Simulation summary

r2SCAN predicts that Eu₆H₂₆Mg₇ in C2/m, monoclinic has a gap slope with pressure of 1.0 meV/GPa, a calculated gap slope with log volume of -0.04 eV, a calculated least direct gap slope with log volume of -0.04 eV, a log moment slope with log volume of 0.01 and a hydrostatic bulk modulus of 42.6 GPa.
r2SCAN predicts that Ba2HfTiS6 in R-3m has a gap slope with pressure of -38.2 meV/GPa, a calculated gap slope with log volume of 2.33 eV, a calculated least direct gap slope with log volume of 2.33 eV and a hydrostatic bulk modulus of 61.1 GPa.
r2SCAN+rVV10 gives Ag₁₅Nb₂S₂₀V₃ in P4̄2m, tetragonal a gap slope with pressure of 37.1 meV/GPa, a calculated gap slope with log volume of -0.99 eV and a hydrostatic bulk modulus of 26.8 GPa.
r2SCAN gives CsO₈SbV₂ in P2₁/c, monoclinic a gap slope with pressure of 15.3 meV/GPa, a calculated gap slope with log volume of -0.33 eV, a calculated least direct gap slope with log volume of -1.04 eV and a hydrostatic bulk modulus of 21.4 GPa.
r2SCAN predicts that Be₃F₉RbZn in P6̄c2, hexagonal has a gap slope with pressure of 14.0 meV/GPa, a calculated gap slope with log volume of -0.75 eV, a calculated least direct gap slope with log volume of -0.69 eV and a hydrostatic bulk modulus of 53.6 GPa.
r2SCAN+U predicts that CuIrMnO₆ in C2/c, monoclinic has a gap slope with pressure of -19.2 meV/GPa, a calculated gap slope with log volume of 2.61 eV, a calculated least direct gap slope with log volume of 2.93 eV, a log moment slope with log volume of 0.54 and a hydrostatic bulk modulus of 136 GPa.
r2SCAN gives La3Ta2N5S2 in I4/mmm a gap slope with pressure of 4.2 meV/GPa, a calculated gap slope with log volume of -0.60 eV, a calculated least direct gap slope with log volume of 1.16 eV and a hydrostatic bulk modulus of 143 GPa.
r2SCAN+U predicts that Ca₂MoO₆Sc in C2/m, monoclinic has a gap slope with pressure of -6.6 meV/GPa, a calculated gap slope with log volume of 1.09 eV, a calculated least direct gap slope with log volume of 1.01 eV, a log moment slope with log volume of 0.36 and a hydrostatic bulk modulus of 164 GPa.
r2SCAN predicts that SrCuPdF6 in P312 has a gap slope with pressure of -9.1 meV/GPa, a calculated gap slope with log volume of 0.61 eV, a calculated least direct gap slope with log volume of 0.43 eV, a log moment slope with log volume of 0.02 and a hydrostatic bulk modulus of 66.6 GPa.
r2SCAN+U gives C₄Ce₂FNa₃O₁₂ in P6₃/mmc, hexagonal a gap slope with pressure of -6.4 meV/GPa, a calculated gap slope with log volume of 0.53 eV, a calculated least direct gap slope with log volume of 0.53 eV, a log moment slope with log volume of 0.03 and a hydrostatic bulk modulus of 82.9 GPa.
r2SCAN+rVV10 gives CrO₃ in Pnma, orthorhombic a gap slope with pressure of -29.6 meV/GPa, a calculated gap slope with log volume of 0.53 eV, a calculated least direct gap slope with log volume of 0.98 eV and a hydrostatic bulk modulus of 17.8 GPa.
r2SCAN+U gives NiSeO2 in P1 a gap slope with pressure of -51.1 meV/GPa, a calculated gap slope with log volume of 1.95 eV, a calculated least direct gap slope with log volume of 1.39 eV, a log moment slope with log volume of 0.08 and a hydrostatic bulk modulus of 38.2 GPa.
r2SCAN+rVV10 predicts that C₉H₂₄Cl₂N₂O in P1̄, triclinic has a gap slope with pressure of 233 meV/GPa, a calculated gap slope with log volume of -3.00 eV, a calculated least direct gap slope with log volume of -3.05 eV and a hydrostatic bulk modulus of 12.8 GPa.
r2SCAN+rVV10 gives C₁₁H₁₃FN₂O₅ in P1̄, triclinic a gap slope with pressure of -119 meV/GPa, a calculated gap slope with log volume of 1.77 eV, a calculated least direct gap slope with log volume of 1.80 eV and a hydrostatic bulk modulus of 14.9 GPa.
r2SCAN gives CaLiN in Pnma, orthorhombic a gap slope with pressure of 50.6 meV/GPa, a calculated gap slope with log volume of -3.81 eV, a calculated least direct gap slope with log volume of -3.81 eV and a hydrostatic bulk modulus of 75.3 GPa.
r2SCAN+rVV10 gives Ba4SnAs4 in P42/nmc a gap slope with pressure of -23.3 meV/GPa, a calculated gap slope with log volume of 0.93 eV, a calculated least direct gap slope with log volume of 0.93 eV and a hydrostatic bulk modulus of 39.6 GPa.
r2SCAN+rVV10 gives Ag₂BaS₂Se₂Sn in C2, monoclinic a gap slope with pressure of -59.9 meV/GPa, a calculated gap slope with log volume of 2.13 eV, a calculated least direct gap slope with log volume of 1.91 eV and a hydrostatic bulk modulus of 35.5 GPa.
r2SCAN predicts that Hf₂PdPtSn₂ in Pm, monoclinic has a gap slope with pressure of 6.4 meV/GPa, a calculated gap slope with log volume of -0.91 eV, a calculated least direct gap slope with log volume of -1.08 eV and a hydrostatic bulk modulus of 144 GPa.
r2SCAN+U gives F₇O₅V₄ in P1, triclinic a gap slope with pressure of -20.1 meV/GPa, a calculated gap slope with log volume of 0.57 eV, a calculated least direct gap slope with log volume of 0.54 eV, a log moment slope with log volume of 0.14 and a hydrostatic bulk modulus of 28.6 GPa.
r2SCAN gives Ag2TeO4 in C2/c a gap slope with pressure of 2.3 meV/GPa, a calculated gap slope with log volume of -0.20 eV, a calculated least direct gap slope with log volume of -0.20 eV and a hydrostatic bulk modulus of 87.3 GPa.
r2SCAN+U gives K₂O₈P₂V in P4bm, tetragonal a gap slope with pressure of 3.3 meV/GPa, a calculated gap slope with log volume of -0.14 eV, a calculated least direct gap slope with log volume of -0.14 eV, a log moment slope with log volume of 0.10 and a hydrostatic bulk modulus of 42.5 GPa.
r2SCAN predicts that B₈CuHo₂O₁₆ in Pbam, orthorhombic (remark: 4f levels left out) has a gap slope with pressure of -7.4 meV/GPa, a calculated gap slope with log volume of 0.96 eV, a calculated least direct gap slope with log volume of 0.96 eV and a hydrostatic bulk modulus of 130 GPa.
r2SCAN predicts that BBa₂FN₂ in Pnma, orthorhombic has a gap slope with pressure of 16.8 meV/GPa, a calculated gap slope with log volume of -1.03 eV, a calculated least direct gap slope with log volume of -1.03 eV and a hydrostatic bulk modulus of 61.4 GPa.
r2SCAN gives Er₂PbS₄ in Pnma, orthorhombic (remark: 4f levels left out) a gap slope with pressure of -12.2 meV/GPa, a calculated gap slope with log volume of 0.73 eV, a calculated least direct gap slope with log volume of 2.00 eV and a hydrostatic bulk modulus of 59.7 GPa.